| formula | symmetry | method | constant-volume heat capacity at 50 K [J/(mol K)] | constant-volume heat capacity at 100 K [J/(mol K)] | constant-volume heat capacity at 200 K [J/(mol K)] | constant-volume heat capacity at 298 K [J/(mol K)] | constant-volume heat capacity at 600 K [J/(mol K)] | constant-volume heat capacity at 1000 K [J/(mol K)] | lab value |
|---|---|---|---|---|---|---|---|---|---|
| MgTiF6 | R-3 | r2SCAN meta-GGA | 27.2 | 73.6 | 132.0 | 160.0 | 188.0 | 195.2 | - |
| Be<sub>3</sub>Cd<sub>4</sub>Si<sub>3</sub>O<sub>12</sub>Se | P-43n, #218 | r2SCAN meta-GGA | 78 | 168 | 294 | 382 | 504 | 545 | - |
| potassium lutetium oxide (KLuO<sub>2</sub>) | R-3m, #166 | r2SCAN meta-GGA | 17.6 | 43.2 | 73.2 | 85.6 | 95.6 | 98.4 | - |
| FeSeO<sub>4</sub>F | P-1, #2 | r2SCAN+U | 21.7 | 57.4 | 104.3 | 128.8 | 158.9 | 168.0 | - |
| ZrVSi2O7 | C2 | r2SCAN+U | 20 | 67 | 140 | 184 | 241 | 261 | - |
| CrSiF<sub>6</sub>·4H<sub>2</sub>O | P2<sub>1</sub>/c, #14 | r2SCAN+U+rVV10 | 52 | 118 | 220 | 286 | 372 | 416 | - |
| AgScSeS | Cm | r2SCAN meta-GGA | 35.2 | 66.0 | 88.0 | 94.0 | 98.4 | 99.2 | - |
| Mg<sub>2</sub>SiO<sub>4</sub> | Fddd, #70 | r2SCAN meta-GGA | 11.9 | 42.7 | 91.0 | 119.7 | 154.7 | 166.6 | Mg2SiO4 (olivine, Pnma): heat capacity = 119.2 J/(mol K) (298 K) |
| sodium yttrium bromide (Na<sub>3</sub>YBr<sub>6</sub>) | P2<sub>1</sub>/c, #14 | r2SCAN+rVV10 | 128 | 200 | 235 | 242 | 248 | 249 | - |
| hexagonal delafossite CuYO<sub>2</sub> | - | r2SCAN meta-GGA | 19.6 | 40.4 | 67.6 | 80.8 | 94.0 | 97.6 | - |
| rhombohedral Sb<sub>2</sub>Se<sub>3</sub> | - | r2SCAN+rVV10 | 65.0 | 101.5 | 118.0 | 121.5 | 124.0 | 124.5 | Sb2Se3 (Pnma): heat capacity = 29.871 cal/(mol K) (298 K) |
| magnesium nickel germanide (MgNiGe) | Pnma, #62 | r2SCAN meta-GGA | 16.2 | 42.9 | 63.6 | 69.6 | 73.5 | 74.4 | - |
| Ca-Mg-Bi compound CaMg<sub>5</sub>Bi<sub>4</sub> | P-3m1, #164 | r2SCAN+rVV10 | 103 | 177 | 226 | 238 | 247 | 248 | - |
| cubic perovskite RbMgF3 | Pm-3m | r2SCAN meta-GGA | 18.5 | 53.5 | 94.0 | 109.0 | 120.5 | 123.0 | - |
| CrAsSe<sub>3</sub> | Pnma, #62 | r2SCAN+rVV10 | 37.5 | 79.5 | 109.5 | 117.5 | 123.0 | 124.0 | - |
| alpha-Hf2O(PO4)2 | C2/m | r2SCAN meta-GGA | 34 | 90 | 166 | 213 | 281 | 307 | - |
| 4H-PbI<sub>2</sub> | - | r2SCAN+rVV10 | 55.2 | 68.7 | 73.2 | 74.1 | 74.7 | 74.7 | PbI2 (P-3m1): heat capacity = 77.6 J/(mol K) (298.15 K) |
| calcium iron oxide (CaFe<sub>2</sub>O<sub>4</sub>) | Cmcm, #63 | r2SCAN+U | 12.6 | 49.7 | 109.9 | 137.9 | 163.8 | 170.8 | CaFe2O4 (Pnma): heat capacity = 153.6 J/(mol K) (298 K) |
| SiH | P-3m1, #164 | r2SCAN+rVV10 | 5.6 | 11.0 | 21.2 | 28.8 | 38.6 | 43.8 | - |
| Sc-Ni-Au compound ScNi<sub>4</sub>Au | F-43m, #216 | r2SCAN meta-GGA | 37.2 | 89.4 | 129.0 | 139.8 | 147.0 | 148.8 | - |
| Co(CH4N2S)2(SCN)2 | P-1 | r2SCAN+rVV10 | 74 | 150 | 244 | 306 | 407 | 469 | - |
| SnI<sub>4</sub>O<sub>12</sub> | P-1, #2 | r2SCAN+rVV10 | 80 | 165 | 269 | 325 | 391 | 411 | - |
| Zr-Rh-Sn compound ZrRhSn | P-62c, #190 | r2SCAN meta-GGA | 24.6 | 52.5 | 67.8 | 71.7 | 74.1 | 74.4 | - |
| LaNi2In | Pmma | r2SCAN meta-GGA | 40.8 | 74.8 | 92.4 | 96.4 | 98.8 | 99.6 | - |
| SrLa2Se4 | I-42d | r2SCAN+rVV10 | 73.5 | 134.4 | 163.1 | 169.4 | 173.6 | 174.3 | - |
| magnesium telluride (MgTe) | R-3m, #166 | r2SCAN+rVV10 | 18.6 | 32.4 | 43.6 | 46.8 | 49.2 | 49.6 | - |
| rubidium gold sulfide (RbAu<sub>3</sub>S<sub>2</sub>) | P-3m1, #164 | r2SCAN+rVV10 | 82.2 | 107.4 | 132.6 | 141.0 | 147.6 | 148.8 | - |
| PdS<sub>2</sub>O<sub>7</sub> | P2<sub>1</sub>/c, #14 | r2SCAN meta-GGA | 34 | 74 | 127 | 161 | 212 | 234 | - |
| barium chromium zirconium oxide (Ba<sub>3</sub>CrZr<sub>2</sub>O<sub>9</sub>) | C2/m, #12 | r2SCAN+U | 56 | 146 | 256 | 308 | 354 | 366 | - |
| Ga2AlCrO6 | R3 | r2SCAN+U | 11 | 48 | 127 | 175 | 226 | 241 | - |
| Heusler InZrCu<sub>2</sub> | - | r2SCAN meta-GGA | 35.6 | 72.0 | 91.2 | 96.0 | 98.8 | 99.6 | - |
| Rb<sub>3</sub>P<sub>6</sub>N<sub>11</sub> | P4<sub>1</sub>32, #213 | r2SCAN meta-GGA | 64 | 120 | 220 | 296 | 418 | 464 | - |